First-principles data

With MACE-MPA-0 (machine-learned potential), we obtain for B2 cobalt monoaluminide a cell volume of 23.16 Å³ and a number of formula units Z of 1.
Calculations on F4FeIn2 in I4/mmm with PET-OMat-S (machine-learned potential) (remark: doubtful: it relaxed to a cell whose proportions differ from the given one's by over 8%) yield a conventional cell volume (14 atoms) of 251.2 Å³.
With LDA, we obtain for NiPt2Ru3 in P4/mmm a volume of the unit cell of 78.86 Å³, a number of atoms in the cell of 6 and a volume per atom of 13.14 Å³.
With r2SCAN, we obtain for Mn3NiS6 in C2/m a unit-cell volume (Z = 2) of 343.8 Å³.